Formula & Symmetry & Theory & V/N [Å³ per atom] \\
\hline
Pb2ZrTiO6 (PZT 50/50) & I4mm & r2SCANh & 13 \\